Compound & Symmetry & measured & Theory & Result \\
\hline
KHgScTe$_{3}$ & Cmcm & - & DFT-r2SCAN & electronic permittivity 8.21; lowest optical vibration 29 cm⁻¹; highest vibration at Γ, with the longitudinal shift 227 cm⁻¹; largest principal Born charge of Sc 5.05 e; largest principal refractive index 3.16 \\
BiSbSe$_{2}$I$_{2}$ & P2$_{1}$/m & - & DFT-r2SCAN & electronic permittivity 9.49 \\
AgI & F$\bar{4}$3m & electronic permittivity 4.9 (zincblende) & DFT-r2SCAN & electronic permittivity 4.71 \\
La2BeO4 & P21/c & - & DFT-r2SCAN & electronic permittivity 4.51; lowest optical vibration at Γ 67 cm⁻¹; highest vibration at Γ, with the longitudinal shift 864 cm⁻¹; mean frequency of the polar vibrations 145 cm⁻¹ \\
Bi$_{2}$(CN$_{2}$)$_{3}$ & R$\bar{3}$c & - & DFT-r2SCAN & electronic permittivity 5.17; lowest optical vibration at Γ -20 cm⁻¹; highest vibration at Γ, with the longitudinal shift 2200 cm⁻¹; static birefringence 1.54 \\
PbSnS$_{2}$ & Pmc2$_{1}$ & - & DFT-r2SCAN & electronic permittivity 10.93; lowest optical vibration at Γ 28 cm⁻¹; highest vibration at Γ, with the longitudinal shift 294 cm⁻¹ \\
AgNbCl$_{6}$ & R$\bar{3}$ & - & DFT-r2SCAN & electronic permittivity 5.43 \\
Na2HPO4 & Pmn21 & - & DFT-r2SCAN & electronic permittivity 2.09; lowest optical vibration at Γ 84 cm⁻¹; highest vibration at Γ, with the longitudinal shift 3125 cm⁻¹; mean frequency of the polar vibrations 218 cm⁻¹ \\